When tetragonal LaPd2Al2 in No. 129 is calculated with DFT (r2SCAN), the superconducting gap Δ is 0.89 meV, the superconducting gap spread is 35 %, the London penetration length is 65 nm, the coherence length is 49 nm, the γ (with electron-phonon mass enhancement) is 19 mJ/(K² mol of formula units) and the total density of states at EF (spin up + spin down) is 0.77 per eV per atom.
When tetragonal La2Cu2In in No. 127 is calculated with DFT (r2SCAN), the superconducting gap Δ is 0.32 meV, the superconducting gap spread is 29 %, the London penetration length is 76 nm, the coherence length is 150 nm, the γ (with electron-phonon mass enhancement) is 14 mJ/(K² mol of formula units) and the total density of states at EF (spin up + spin down) is 0.69 per eV per atom.
When BaCuIn3 in I4mm is calculated with DFT (r2SCAN), the superconducting gap Δ is 0.020 meV, the London penetration length is 43 nm, the coherence length is 6600 nm, the γ (with electron-phonon mass enhancement) is 6.4 mJ/(K² mol of formula units), the total density of states at EF (spin up + spin down) is 0.39 per eV per atom and the free-carrier plasma frequency is 5.4 eV.
When hexagonal Zr5Ga3O in No. 193 is calculated with DFT (r2SCAN), the superconducting gap Δ is 0.92 meV, the superconducting gap spread is 40 %, the London penetration length is 110 nm, the coherence length is 32 nm, the γ (with electron-phonon mass enhancement) is 24 mJ/(K² mol of formula units) and the total density of states at EF (spin up + spin down) is 0.62 per eV per atom.